When tetragonal CeC2 (space group I4/mmm) is calculated with r2SCAN+D4 (remark: in its own antiferromagnetic order), the total magnetic moment per formula unit is 0.00 μB.
We ran r2SCAN on Ti6InBi (space group Pm-3) and found that its total magnetic moment per formula unit is 6.90 μB.
We ran GAM on GaFe (space group Pm3̄m, #221) (remark: doubtful: it relaxed to a cell whose proportions differ from the given one's by over 8%) and found that its total magnetic moment per formula unit is 2.31 μB.
We ran PBEsol+U+SOC on RbOsF₆ (space group R3̄m, #166) (remark: other calculations of this phase find no net moment) and found that its total magnetic moment per formula unit is 2.82 μB.
When InAsF₆ (space group R3̄, #148) is calculated with r2SCAN+rVV10, the total magnetic moment per formula unit is 0.00 μB.
When Ti₈MnCu₇ (space group P4mm, #99) is calculated with r2SCAN, the total magnetic moment per formula unit is 0.00 μB.
We ran HSE06 on Ca₄Ta₆O₁₉ (space group I23, #197) and found that its total magnetic moment per formula unit is 0.00 μB.
When RbAlI₄ (space group P4₂/nmc, #137) is calculated with optB86b-vdW, the total magnetic moment per formula unit is 0.00 μB.